At the DFT-PBEsol level, the zirconium oxide ZrO2 (Pbcn, #60) shows a volume of the unit cell of 146.9 Å³ and a number of formula units Z of 4.